First-principles data

| crystal | space group | system | theory | result |
|---|---|---|---|---|
| stibivanite-2O (O5Sb2V) | - | (001) surface plane, outermost layer half a layer of O, subsurface half a layer of Sb, half a layer of V, half a layer of O, half a layer of O, O, half a layer of O, half a layer of V, half a layer of Sb, 2 Sb, V, 2 O, half a layer of O and 4 O | r2SCAN+U | displacement of surface oxygen atoms away from the middle of the slab -0.07 angstrom |
| BaPt2P | I41/amd | (101) surface, ending in half a plane of Pt over Ba | r2SCAN+rVV10 | displacement of surface platinum atoms away from the middle of the slab -0.11 angstrom |
| CuYb(100) surface | Pnma, No. 62 | outermost layer Cu, subsurface Yb | r2SCAN | displacement of surface copper atoms away from the middle of the slab -0.24 angstrom |
| CrS6ScY2(111) surface | P21/c, No. 14 | outermost layer S, subsurface 3 S | r2SCAN | displacement of surface sulfur atoms away from the middle of the slab -0.10 angstrom |